1. W5Si3 (110)/InP (110): r2SCAN+rVV10 shortest distance across 2.33 Å, interface dipole -0.0322 eV
2. NiTe2 (0001)/SnS2 (0001): r2SCAN+rVV10 shortest distance across 3.75 Å, interface dipole -0.657 eV
3. Au (100)/CaS (100): r2SCAN+rVV10 shortest distance across 2.69 Å, interface dipole 1.74 eV
4. TiGe2 (111)/TlBiS2 (10-14): r2SCAN+rVV10 shortest distance across 2.40 Å
5. Pd (111)/GdVO4 (100): r2SCAN+rVV10 shortest distance across 2.04 Å, interface dipole 0.386 eV
6. HfRu (111)/CdCl2 (0001): r2SCAN+rVV10 shortest distance across 2.48 Å, interface dipole -0.250 eV
7. Pnma Ni3B(001) on R-3m MgCN2(01-12): r2SCAN+rVV10 shortest distance across 2.00 Å, interface dipole 1.62 eV
8. ZnGa2O4 (110)/cubic C (110), lattice match 2: r2SCAN+rVV10 shortest distance across 1.42 Å
9. NiSb (0001)/CaH2 (001): r2SCAN+rVV10 shortest distance across 1.52 Å, interface dipole 2.03 eV
10. V (100)/AgScO2 (01-12): r2SCAN+rVV10 shortest distance across 1.85 Å, interface dipole 0.593 eV
11. Fd-3m TiW(111) [bcc (111)] on P-3m1 ZrSe2(0001): r2SCAN+rVV10 shortest distance across 2.56 Å, interface dipole -1.81 eV
12. Fm-3m ThP(100) on F-43m ZnSe(110): r2SCAN+rVV10 shortest distance across 2.55 Å, interface dipole -1.27 eV